tetragonal SrZn₂Ge₂ (space group I4/mmm) was studied in SevenNet-0 (machine-learned potential), where its unit-cell volume (Z = 2) equals 210.7 Å³.
Within rSCAN, Al2Mo (space group Fm-3m) (remark: doubtful) is found to have a unit cell volume of 225.5 Å³ and a number of atoms in the cell of 12.